Simulation summary

- rutile vanadium dioxide (VO2) (P4_2/mnm): PBEsol+DMFT electronic heat capacity coefficient γ 21.597 mJ/(mol K²)
- Ta2Ti3Ge3 (P6_3/mcm): DFT (r2SCAN) energy above hull 33 meV/atom, cohesive energy 5.78 eV/atom, states at Fermi level 0.65 per eV per atom, unenhanced Sommerfeld coefficient 12.32 mJ/(mol K²), density 9.01 g/cm³, formation energy with spin-orbit coupling -0.585 eV/atom